Calculated properties

Fe<sub>3</sub>Pb (P6<sub>3</sub>/mmc, #194) by PBEsol → density of states within about 0.2 eV of the Fermi energy 0.583 states/eV per atom, spin polarization near the Fermi level 16.50 %, maximum local spin moment 2.368 μ_B
CuGa<sub>3</sub>Sr<sub>2</sub>Zn<sub>4</sub> (P-4m2, #115) by r²SCAN → interband part of Im ε(ω) at a photon energy of 3 eV 9.7, interband part of Im ε(ω) at a photon energy of 5 eV 5.3
CaCs<sub>3</sub>F<sub>9</sub>Sr<sub>2</sub> (P-3m1, #164) by r²SCAN → in-plane (ab) hole effective mass 9.2 m_0, hole mass parallel to the c-axis 10 m_0
MgO<sub>7</sub>P<sub>2</sub>Sn (P2<sub>1</sub>/c, #14) by r²SCAN → mean Bader charge on magnesium atoms 1.79 e, mean Bader charge on tin atoms 1.52 e, mean Bader charge on phosphorus atoms 3.89 e, mean Bader charge on oxygen atoms -1.58 e
Ca3MgRh (C2/m) by r²SCAN → ħω_p (intraband, unscreened) 3.38 eV, smallest eigenvalue of the unscreened plasma frequency tensor 2.87 eV, lowest plasmon energy 9.55 eV, −ε′/ε″ (633 nm) 0.74, percentage of solar radiation absorbed by an opaque slab 34 %, luminous transmittance T<sub>lum</sub> for a 10 nm thin film 46 %
Y4ScMg (P4/mmm) by r²SCAN → incompressibility 42 GPa
NiPt8Cu2 (C2/m) by r²SCAN → mass density 18.4 g/cm^3
Al<sub>10</sub>TaW (P312, #149) by EAM (force field) → VRH shear modulus G 18.96 GPa, Hill-averaged Young's modulus 52.15 GPa, elastic stiffness coefficient c<sub>11</sub> 109.6 GPa, elastic stiffness coefficient c<sub>12</sub> 70.91 GPa, elastic stiffness coefficient c<sub>13</sub> 41.20 GPa, elastic stiffness coefficient c<sub>33</sub> 106.4 GPa
Y2ZnS4 (Fd-3m), at 300 K by r²SCAN → ω at 50% κ<sub>ph</sub> accumulation 33 1/cm, ω at 90% κ<sub>ph</sub> accumulation 89 1/cm
SrPt2 (Fd-3m) by r²SCAN → average on-site force constant of Sr 87 N/m, average on-site force constant of Pt 140 N/m
Ag<sub>2</sub>Ga<sub>2</sub>SeTe<sub>3</sub> (C2, #5) by r2SCAN+rVV10 shifted to the HSE06 gap → n(589 nm) at 56° from the a axis 3.44, RI at 589 nm (along b) 3.50, RI at 589 nm (29° from the c axis) 3.53
Fm-3m Pt(111)/Pna2<sub>1</sub> LiB<sub>3</sub>O<sub>5</sub>(100) by r2SCAN+rVV10 → shortest interatomic distance across the interface 2.11 Å, interface dipole potential step ΔV 1.77 eV